First-principles data

formula; space group; method; result
Rb₂SnBr₂Cl₂; I4/mmm; r2SCAN+rVV10; "principal EFG component V_zz at the Rb site -1.36 ×10²¹ V/m²; η_Q(Rb) 0.00; magnitude of the Rb quadrupole coupling constant 4.40 MHz; highest pure quadrupole resonance frequency of rubidium 2.20 MHz; principal EFG component V_zz at the Sn site -1.45 ×10²¹ V/m²; η_Q(Sn) 0.00"
ScZr2NiAg2Al3; Amm2; r²SCAN; "principal EFG component V_zz at the Ag site 5.18 ×10²¹ V/m²; η_Q(Ag) 0.58"
Sb₂AsS₂; C2/m; r2SCAN+rVV10; "principal EFG component V_zz at the As site -9.52 ×10²¹ V/m²; η_Q(As) 0.82; magnitude of the As quadrupole coupling constant 71.6 MHz; highest pure quadrupole resonance frequency of arsenic 39.6 MHz"
K₃LaSb₂Te₆; C2/m; r2SCAN+rVV10; "principal EFG component V_zz at the La site 3.53 ×10²¹ V/m²; η_Q(La) 0.06; magnitude of the La quadrupole coupling constant 17.6 MHz; highest pure quadrupole resonance frequency of lanthanum 3.77 MHz; principal EFG component V_zz at the Sb site -1.67 ×10²¹ V/m²; η_Q(Sb) 0.09"
Y₂Ni₂Ga; Cmmm; r²SCAN; "principal EFG component V_zz at the Y site -2.41 ×10²¹ V/m²; η_Q(Y) 0.43; principal EFG component V_zz at the Ni site 5.30 ×10²¹ V/m²; η_Q(Ni) 0.79; magnitude of the Ni quadrupole coupling constant 20.8 MHz; highest pure quadrupole resonance frequency of nickel 11.4 MHz"
LaRuGa₅; P4/mmm; r²SCAN; "principal EFG component V_zz at the La site -2.32 ×10²¹ V/m²; η_Q(La) 0.00; magnitude of the La quadrupole coupling constant 11.6 MHz; highest pure quadrupole resonance frequency of lanthanum 2.48 MHz; principal EFG component V_zz at the Ru site -0.53 ×10²¹ V/m²; η_Q(Ru) 0.00"
CsAcTiS₄; P2₁/m; r2SCAN+rVV10; "principal EFG component V_zz at the Cs site 4.56 ×10²¹ V/m²; η_Q(Cs) 0.11; magnitude of the Cs quadrupole coupling constant 0.378 MHz; highest pure quadrupole resonance frequency of cesium 0.081 MHz; principal EFG component V_zz at the Ac site 19.3 ×10²¹ V/m²; η_Q(Ac) 0.49"
Y₆IrIn₂; Amm2; r²SCAN; "principal EFG component V_zz at the In site 17.2 ×10²¹ V/m²; magnitude of the In quadrupole coupling constant 320 MHz; highest pure quadrupole resonance frequency of indium 53.3 MHz"
Rb₂(H₆TeO₆)(SO₄); P2₁/c; r²SCAN; "principal EFG component V_zz at the S site 0.56 ×10²¹ V/m²; η_Q(S) 0.97; magnitude of the S quadrupole coupling constant 0.945 MHz; highest pure quadrupole resonance frequency of sulfur 0.542 MHz"
PdPt₅; Cmmm; r²SCAN; "principal EFG component V_zz at the Pd site -1.17 ×10²¹ V/m²; η_Q(Pd) 0.88; magnitude of the Pd quadrupole coupling constant 18.7 MHz; highest pure quadrupole resonance frequency of palladium 5.05 MHz"
Ca₂Zn₂In; Cmmm; r²SCAN; "principal EFG component V_zz at the Ca site -0.58 ×10²¹ V/m²; η_Q(Ca) 0.48; magnitude of the Ca quadrupole coupling constant 0.576 MHz; highest pure quadrupole resonance frequency of calcium 0.121 MHz; principal EFG component V_zz at the Zn site 6.40 ×10²¹ V/m²; η_Q(Zn) 0.42"
Ca4AgIn; P21/m; r²SCAN; "principal EFG component V_zz at the Ag site 4.00 ×10²¹ V/m²; η_Q(Ag) 0.47; principal EFG component V_zz at the In site -4.41 ×10²¹ V/m²; η_Q(In) 0.78; magnitude of the In quadrupole coupling constant 82.3 MHz; highest pure quadrupole resonance frequency of indium 13.0 MHz"